DFT results

Within r2SCAN+U, MnF4 in P4332 is found to have a conventional cell volume (60 atoms) of 982.2 Å³.